First-principles data

With PBE0, we obtain for a C–Ti defect pair (C_O–Ti_In) in c-indium sesquioxide an E(+1/+2) - E_VBM of 2.79 eV.
Calculations on tetragonal indium hafnium iridium oxide InHfIrO6 [P42nm, No. 102] with r2SCAN yield a mn* parallel to the (001) plane of 4.2 m_0.
Calculations on tetragonal intermetallic ScMg3Ag4 [P4/mmm, No. 123] with r2SCAN yield an electronic density of states at the Fermi level N(EF) of 0.43 per eV per atom.
Calculations on rhombohedral lutetium tungsten oxide Lu6WO12 [R-3, No. 148] with r2SCAN yield a bulk modulus B of 165 GPa.
Calculations on tetragonal magnesium ruthenium silicide MgRu5Si4 [P4/mmm, No. 123] with r2SCAN yield a lightness in the CIE L*a*b* color space of 68, an a* value of -1, a CIELAB b* of -3 and a C* value in CIELAB color space of 3.
With r²SCAN with spin–orbit coupling, we obtain for valence-band holes in cubic cadmium(II) selenide [Fm-3m, No. 225] (remark: The undoped crystal's own electrons and holes change the coefficient by 10 μV/K or more up to 10²⁰ per cm³ at 300 K, up to 10²¹ at 600 K and up to 10²¹ at 900 K, and the second set's often at heavier doping and lower temperature too. Those values hang on the overlap, and on giving electrons and holes the same relaxation time. r2SCAN can close a real gap. HSE06 gives these bands a gap of 0.27 eV) a peak thermoelectric power factor per relaxation time at 300 K of 96 ×10¹⁰ W/(m K² s), a peak thermoelectric power factor per relaxation time at 600 K of 170 ×10¹⁰ W/(m K² s) and a peak thermoelectric power factor per relaxation time at 900 K of 190 ×10¹⁰ W/(m K² s).
With r2SCAN, we obtain for tetragonal calcium palladium platinum antimonide Ca2Pd3PtSb4 [P-4m2, No. 115] a calculated Eg (with SOC) of 0.00 eV.
Calculations on SrSnS3 [R-3c] with SevenNet-0 (machine-learned potential) yield a lowest optical-branch frequency at the BZ center (negative for an imaginary mode) of -71.82 1/cm.
Calculations on tetragonal potassium gallium hydride K2GaH5 [P4/mmm, No. 123] with GW (G₀W₀@HSE06) yield a calculated bandgap of 3.47 eV.
With r2SCAN, we obtain for HfZr6Nb [Amm2] a shear modulus of 28.9 GPa, a Young's modulus of 79.3 GPa, a Poisson's coefficient ν of 0.37, a crystal density of 7.56 g/cc, a B of 102 GPa and an AU of 1.2.
Calculations on tetragonal intermetallic Mn4Pt15Al [P4/mmm, No. 123] with r2SCAN yield a magnetization M of 0.91 μB/atom.
Calculations on the interface of In0.625Al0.375As0.5P0.5 with In0.875Al0.125As0.375P0.625 grown on InP(001) with HSE06 with spin–orbit coupling yield a CBO (second layer − the first layer) of -0.287 eV, a VBO (first layer − the second layer) of -0.073 eV, a calculated energy gap of the first layer of 1.581 eV and a calculated energy gap of the second layer of 1.221 eV.
With r²SCAN+rVV10, we obtain for monoclinic Nb2PdSe4S2 [C2/m, No. 12] a Bader partial charge averaged over Pd sites of 0.19 e, a Bader partial charge averaged over Nb sites of 1.74 e, a Bader partial charge averaged over Se sites of -0.57 e and a Bader partial charge averaged over S sites of -0.70 e.
Calculations on monoclinic iridium antimonide IrSb2 [P21/c, No. 14] with r²SCAN with spin–orbit coupling (remark: The undoped crystal's own electrons and holes change the coefficient by 10 μV/K or more up to 10¹⁸ per cm³ at 600 K and up to 10¹⁹ at 900 K, and the second set's often at heavier doping and lower temperature too. Those values hang on the gap, and on giving electrons and holes the same relaxation time. HSE06 gives these bands a gap of 0.81 eV) yield a σ3/τ (undoped, 300 K) of 4.7e-05 ×10¹⁸ per Ω m s, a σ3/τ (undoped, 600 K) of 0.045 ×10¹⁸ per Ω m s and a σ3/τ (undoped, 900 K) of 0.55 ×10¹⁸ per Ω m s.
Calculations on Mg replacing Li in orthorhombic LiVO2(TeO3) [P212121, No. 19] with HSE06 yield an E(0/+1) - E_VBM of 2.42 eV and an E_CBM - E(0/+1) of 1.60 eV.
With r²SCAN+rVV10, we obtain for Ni(111) on PtSi(011) (MnP structure) an interfacial distance of 1.62 Å.
Calculations on a (01-12) slab of rhombohedral titanium iron nickel antimonide Ti2FeNiSb2 [R3m, No. 160] (terminated by 2 Sb over FeNi) with r2SCAN yield a vacuum work function of 4.62 eV.
With r²SCAN+rVV10, we obtain for rhombohedral rubidium cerium yttrium selenide Rb3CeY3Se8 [R-3m, No. 166] a per-atom electron population of the occupied Rb(4p) states of 6.0, a centre of gravity of the occupied Rb 4p states with respect to the top of the valence band of -10.28 eV, a per-atom electron population of the occupied Ce(5d) states of 2.1, a per-atom electron population of the occupied Ce(4f) states of 1.0, a centre of gravity of the occupied Ce 4f states with respect to the top of the valence band of -0.54 eV and a per-atom electron population of the occupied Y(4d) states of 1.7.
Calculations on monoclinic rubidium zinc uranium telluride RbZnUTe3 [P21/m, No. 11] with r²SCAN+rVV10 yield a ΔE_hull of 36 meV per atom, a cohesion energy of 3.64 eV per atom, a crystal density of 5.85 g/cc and an energy of formation including the spin-orbit interaction of -0.948 eV per atom.
With r²SCAN+rVV10, we obtain for monoclinic intermetallic Na3SnBi2 [C2/m, No. 12] a ΔHf of -0.34 eV per atom.
Calculations on a (123) slab of orthorhombic scandium hafnium hydride Sc6Hf2H15 [Imm2, No. 44] with r2SCAN yield a surface formation energy of 1.43 J/m2.
Calculations on monoclinic potassium mercury neptunium sulfide K2HgNpS4 [P2/m, No. 10] with HSE06 yield a calculated minimum direct band gap of 1.99 eV.
With r2SCAN, we obtain for orthorhombic intermetallic Mg2InGa6 [Immm, No. 71] a V/N of 19.9 Å3/atom.
Calculations on Cu [Fm-3m] (+3.6% shear strain between [001] and [110]) with SevenNet-0 (machine-learned potential) yield an E_strain of 2.423 meV per atom and a τ of 1.853 GPa.
With HSE06, we obtain for padmaite (BiPdSe) a calculated Eg (with SOC) of 0.00 eV. Measurements on it find a band gap of 0 eV (a metal, no gap).
Calculations on AgGaTe2 [I-42d] with r²SCAN+rVV10 yield a heat capacity per unit mass at 300 K of 0.224 J/g·K.
With r²SCAN+rVV10, we obtain for monoclinic intermetallic CaLaCo [C2/m, No. 12] a number of interstitial electrons per formula unit of 0.08.
With rev-vdW-DF2, we obtain for monoclinic H2MnO2 [C2/m, No. 12] a magnetization M of 0.00 μB/atom.
Calculations on tetragonal cerium thorium oxide Ce2Th3O9 [I-4m2, No. 119] with r²SCAN+U yield an avg. Bader vol. (Ce) of 20.4 Å3, an avg. Bader vol. (Th) of 17.2 Å3 and an avg. Bader vol. (O) of 14.3 Å3.
Calculations on orthorhombic calcium magnesium cadmium oxide CaMg2CdO4 [Cmmm, No. 65] (+3% (001) biaxial strain) with r²SCAN+D3(BJ)-ATM yield a lowest optical-branch frequency at the BZ center (negative for an imaginary mode) of -107.0 1/cm, an average electronic part of the relative permittivity of 3.737 and a long-wavelength index of refraction (isotropic average) of 1.933.
With r2SCAN, we obtain for TbTaO4 [P2/c] an electron polaron coupling constant α of 3.13, an Eb (electron polaron) of 231 meV, an e⁻ polaron eff. mass of 3.5 m_0, a hole–LO-phonon Fröhlich coupling αh of 3.47, a hole polaron binding energy of 258 meV and an effective mass of the hole polaron of 4.8 m_0.
With r²SCAN+rVV10, we obtain for hexagonal praseodymium tribromide [P63/m, No. 176] a bulk modulus B of 35 GPa.